{"compound": "Y2NiAl4Ge2", "space_group": "I4/mmm", "method": "optPBE-vdW", "unit cell volume [Å³]": 337.2, "number of atoms in the cell": 18}
{"compound": "GdYSe2F2", "space_group": "P4mm", "method": "DFT-r2SCAN", "unit cell volume (6 atoms) [Å³]": 108.1, "volume per atom [Å³]": 18.01}
{"compound": "Te2V2O9", "space_group": "Fdd2", "method": "DFT-PBEsol", "unit cell volume [Å³]": 1333, "number of formula units Z": 8}
{"compound": "MgSnO3", "space_group": "R32", "method": "DFT (LDA)", "unit cell volume (hexagonal axes) [Å³]": 329.5, "number of formula units Z": 6}
{"compound": "TiSi", "space_group": "Fm-3m", "method": "DFT-HSE06", "unit cell volume [Å³]": 129.8, "number of atoms in the cell": 8}
{"compound": "Ti2O2F", "space_group": "I4/mmm", "method": "DFT-r2SCAN", "unit cell volume (Z = 2) [Å³]": 103.6}
{"compound": "CuNbO3", "space_group": "R-3", "method": "DFT-r2SCAN", "unit cell volume (hexagonal axes) [Å³]": 341.0, "number of atoms in the cell": 30}
{"compound": "tetragonal CaTiO3 perovskite", "method": "DFT-r2SCAN", "unit cell volume (Z = 4) [Å³]": 223.6}
{"compound": "NbTaO4", "space_group": "I-4m2", "method": "DFT-PBE", "unit cell volume (12 atoms) [Å³]": 144.2}
{"compound": "IrSF", "space_group": "P3m1", "method": "DFT (LDA)", "unit cell volume (3 atoms) [Å³]": 42.21}
{"compound": "HgZn3SSe3", "space_group": "P3m1", "method": "DFT-HSE06", "unit cell volume (8 atoms) [Å³]": 190.5}
{"compound": "CrFe3Ni12", "space_group": "P4/mmm", "method": "DFT-r2SCAN", "unit cell volume [Å³]": 174.7, "number of formula units Z": 1, "volume per atom [Å³]": 10.92}